DFT results

Q: What does PBE+D3 give for zirconium tin carbide MAX phase [P63/mmc, #194]?
A: The B0 is 139 GPa.

Task: estimate the r2SCAN+rVV10 result for Cs2SeCl6 [Fm-3m].
Answer: B0 16 GPa

Q: What does SevenNet-l3i5 (machine-learned potential) give for ordered Sn0.3Si0.7 [I-4m2, #119]?
A: The B0 is 68 GPa.

Q: What does r2SCAN give for niobium tungsten oxide (NbWO4) [I41md, #109]?
A: The B0 is 281 GPa.

Q: What does r2SCAN+U give for Sr6InCr(BO3)6 [R-3]?
A: The B0 is 97 GPa.

Q: What does r2SCAN give for LaNiPt4 [P6/mmm]?
A: The B0 is 185 GPa.

Q: What does r2SCAN give for CaGeF4 [Amm2, #38]?
A: The B0 is 67 GPa.

Task: estimate the PBEsol result for ordered CsSrSb0.5As0.5 [P4mm, #99].
Answer: B0 17 GPa